Compound  System  Functional  Binding energy of the two layers [J/m²]
Po2Bi2S  two-dimensional structure, bilayer, 0° twist, Po atop Bi  rev-vdW-DF2  0.307